Computed values

In experiments on YbTe (Fm-3m), the zone-centre LO phonon is 145 cm⁻¹ (IR). ytterbium monotelluride in Fm-3m was studied in r²SCAN (remark: the same as its TO mode, since it is a metal in this method), where its LO phonon frequency at Γ equals 116 cm⁻¹.